First-principles data

According to r²SCAN, Cu3VO6 in Cmc21 has an effective mass of electrons of 3.50 m₀.